Calculated properties

crystal & space group & method & remark & result \\
\hline
K4NaLiB2P4 & Cm & PET-OMAD-S (machine-learned potential) & - & unit-cell volume 604.3 Å³; number of formula units Z 2 \\
Fe2 Ni1 O6 Si1 & P$\bar{3}$ & r²SCAN+U & - & volume of the unit cell 694.2 Å³; number of atoms in the cell 60 \\
Co2Pt2Cu3 & C2/m & hybrid DFT (HSE06) & - & volume of the unit cell 186.6 Å³; number of formula units Z 2 \\
Al1 Nb1 Pt1 Ru1 & P4mm & DFT (PBEsol) & - & unit-cell volume (4 atoms) 58.75 Å³ \\
Bi2CuO4 & P4/ncc & DFT (r2SCAN) & - & unit cell volume 422.2 Å³; number of atoms in the cell 28 \\
Mo1 Si2 Ti1 & Pmm2 & PET-MAD-S 1.6 (machine-learned potential) & - & volume of the unit cell 58.04 Å³; number of atoms in the cell 4 \\
Al2 C4 Ti3 V3 & P$\bar{3}$m1 & DFT (PBEsol) & - & volume of the unit cell (Z = 1) 137.8 Å³; volume per atom 11.49 Å³ \\
YCuAg & P21/c & DFT (r2SCAN) & - & cell volume V (12 atoms) 235.8 Å³; volume per atom 19.65 Å³ \\
monoclinic ZrO2 & P21/c & DFT (PBE) & - & unit cell volume (12 atoms) 143.1 Å³; volume per atom 11.92 Å³ \\
Hf1 N3 Ti1 V1 & Imm2 & DFT (PBEsol) & - & unit cell volume 118.0 Å³; number of atoms in the cell 12 \\
BaO & F-43m & DFT (LDA) & - & cell volume 197.3 Å³; number of atoms in the cell 8 \\
Fe9PtNi2 & P4/mmm & EAM (force field) & doubtful: it relaxed to a cell whose proportions differ from the given one's by over 8% & unit-cell volume 138.9 Å³; number of formula units Z 1 \\
Nb2 O7 Pb2 & Cmc2$_1$ & DFT (r2SCAN) & - & unit cell volume (44 atoms) 628.1 Å³ \\
Mo1 Si2 Ti3 & P4/mmm & PET-MAD-S 1.6 (machine-learned potential) & - & cell volume 90.48 Å³; number of formula units Z 1 \\
As1 Cd3 I3 & Cm & r²SCAN+rVV10 & - & unit cell volume (Z = 2) 512.7 Å³; volume per atom 36.62 Å³ \\
Ca2 Na1 Pu1 S4 & P2/m & DFT (r2SCAN) & - & conventional cell volume (Z = 1) 186.1 Å³ \\
Ta3WTiC5 & Imm2 & DFT (PBEsol) & - & unit-cell volume 212.4 Å³; number of formula units Z 2 \\
Au4 Ba2 Cd1 Mg1 Zn4 & C2/m & DFT (PBEsol) & - & volume of the conventional unit cell 526.3 Å³; number of formula units Z 2 \\
Ag6GaBi & Pmm2 & DFT (PBE) & - & unit-cell volume 158.6 Å³; number of formula units Z 1; volume per atom 19.83 Å³ \\
Co1 Cu2 La2 Ni1 Si4 & P4mm & DFT (PBEsol) & - & volume of the conventional unit cell (Z = 1) 160.7 Å³ \\
Ag2 Ba1 Sn2 & I4/mmm & DFT (PBE) & - & unit cell volume 276.6 Å³; number of atoms in the cell 10; volume per atom 27.66 Å³ \\
Pt4 Te1 & P$\bar{4}$2$_1$c & DFT (PBEsol) & - & unit cell volume (Z = 2) 170.4 Å³ \\
Ca1 Si1 Sr1 & Pnma & hybrid DFT (HSE06) & - & volume of the conventional unit cell (12 atoms) 406.4 Å³; volume per atom 33.87 Å³ \\
SrIr5 & P6/mmm & SCAN & - & unit cell volume (Z = 1) 102.7 Å³ \\